Computed values

Compound & Space group & Theory & Compression modulus [GPa] \\
\hline
Ba6Rh2Pd & P-31m & r²SCAN & 21 \\
CuSn4 & P3121 & PET-OMat-S (machine-learned potential) & 46 \\